Computed values

Compound; Symmetry; Theory; Remark; Result
Mo1 O8 V3; Immm; PET-OMat-S (machine-learned potential); doubtful: it relaxed to a cell whose proportions differ from the given one's by over 8%; "unit cell volume (Z = 2) 256.3 Å³; volume per atom 10.68 Å³"
Ba1 Hf1 O6 Sc1 Sr1; F-43m; PBEsol; -; volume of the unit cell (Z = 4) 562.1 Å³
Cs1 Ni1 Np1 Se3; P2_1/m; r²SCAN+rVV10; -; cell volume (Z = 2) 366.4 Å³
low quartz (SiO2); -; PET-OMAD-S (machine-learned potential); -; "volume of the conventional unit cell 116.0 Å³; number of atoms in the cell 9; volume per atom 12.89 Å³"
Cd3 Se3 Te1 Zn1; Pm; Stillinger-Weber (force field); -; "volume of the conventional unit cell 223.0 Å³; number of formula units Z 1"
γ-Ge3N4; Fd-3m; B3LYP; -; "unit-cell volume (Z = 8) 566.7 Å³; volume per atom 10.12 Å³"
Ca1 O1; -; r²SCAN+D3(BJ); -; conventional cell volume (8 atoms) 109.8 Å³
HgMgSe2; P63mc; r²SCAN; -; "conventional cell volume 223.3 Å³; number of formula units Z 2"
Ir1 Mg1; Pm-3m; r²SCAN; -; "volume of the conventional unit cell 29.42 Å³; number of atoms in the cell 2"
Ga3 Ir7; C2/m; MACE-MPA-0 (machine-learned potential); -; "volume of the unit cell (Z = 2) 291.8 Å³; volume per atom 14.59 Å³"
Cu1 Pd2 V1; F222; MACE-MPA-0 (machine-learned potential); -; "volume of the unit cell (Z = 4) 224.8 Å³; volume per atom 14.05 Å³"
Ca1 La2 Ni1 O6; P2_1/c; r²SCAN; -; "cell volume 255.0 Å³; number of formula units Z 2; volume per atom 12.75 Å³"